Formula, Space group, System, Method, Remark, Surface energy per unit area [J m-2]
CaMg₃Cu₃, No. 176, "(0001) face, 8.4 Å thick film", SG4, doubtful: it includes the strain energy of another functional's geometry, 0.9
Hf6Al7, R-3m, (20-25) surface, r²SCAN, -, 1.9